First-principles data

Within MACE-MPA-0 (machine-learned potential), Fe3Co2Ga (space group C2/m) (remark: doubtful: the cell and its end members may not have kept one structure) is found to have a Co₅Ga–Fe₅Ga mixing energy (C2/m endmembers as reference) of -18.11 meV atom⁻¹.